Calculated properties

| Crystal | Space group | Method | Zn–In nearest-neighbor distance [angstrom] | Ba–Zn nearest-neighbor distance [angstrom] |
|---|---|---|---|---|
| InZnBa | P-6m2 | r2SCAN | 2.86 | 3.61 |